DFT results

Formula, Space group, Theory, Result
intermetallic Hf3Co2Ga4, P-6, r2SCAN, mean Bader basin volume (Hf) 14.3 Å³; mean Bader basin volume (Co) 15.9 Å³; mean Bader basin volume (Ga) 16.6 Å³
Ba2(C2HO4)2(C2O4)·2H2O, P21/c, r2SCAN+rVV10, mean Bader basin volume (Ba) 24.1 Å³; mean Bader basin volume (H) 1.6 Å³; mean Bader basin volume (C) 5.3 Å³; mean Bader basin volume (O) 16.8 Å³
yttrium plutonium bromide YPuBr5, P21/m, r2SCAN+rVV10, mean Bader basin volume (Y) 15.5 Å³; mean Bader basin volume (Pu) 22.7 Å³; mean Bader basin volume (Br) 33.8 Å³
Ho5Os4Ge10, P4/mbm, r2SCAN, mean Bader basin volume (Ho) 16.1 Å³; mean Bader basin volume (Os) 22.2 Å³; mean Bader basin volume (Ge) 19.3 Å³
intermetallic Sr2Rh3Ir, R-3m, r2SCAN, mean Bader basin volume (Sr) 16.3 Å³; mean Bader basin volume (Rh) 19.8 Å³; mean Bader basin volume (Ir) 22.0 Å³
intermetallic Mg5Rh3, I4/mmm, r2SCAN, mean Bader basin volume (Mg) 5.9 Å³; mean Bader basin volume (Rh) 32.5 Å³
rubidium manganese selenide RbMn5Se8, C2/m, r2SCAN, mean Bader basin volume (Rb) 27.7 Å³; mean Bader basin volume (Mn) 11.3 Å³; mean Bader basin volume (Se) 29.2 Å³
Sr2NpTiO6, C2/m, r2SCAN+U, mean Bader basin volume (Sr) 16.7 Å³; mean Bader basin volume (Np) 15.8 Å³; mean Bader basin volume (Ti) 6.8 Å³; mean Bader basin volume (O) 13.9 Å³